With r2SCAN+D3(BJ), we obtain for β-caesium chloride a conventional cell volume (Z = 4) of 335.2 Å³. Calculations on Co2InAlO6 (C2) with r2SCAN+U yield a conventional cell volume of 207.8 Å³ and a number of formula units Z of 2. Calculations on CoAuCuIn (F-43m, #216) with LDA yield a conventional cell volume of 223.2 Å³ and a number of formula units Z of 4. With HSE06, we obtain for RbNbF6 (rubidium hexafluoroniobate(V)) (Fm-3m, #225) a conventional cell volume of 850.6 Å³ and a number of formula units Z of 4. Calculations on Ge4Si (C2/m) with GFN1-xTB (tight binding) yield a conventional cell volume of 477.4 Å³, a number of atoms in the cell of 20 and a volume per atom of 23.87 Å³. Calculations on Eu2Os3Al10 (P4/mbm, #127) with PBE+U yield a conventional cell volume (30 atoms) of 531.9 Å³ and a volume per atom of 17.73 Å³. Calculations on MgZnO2 (R3m, #160) with rigid-ion Morse (force field) yield a conventional cell volume (hexagonal axes) of 285.1 Å³ and a number of formula units Z of 6. With PBEsol, we obtain for ScTaBi (I4/mmm, #139) a conventional cell volume of 258.7 Å³ and a number of formula units Z of 4.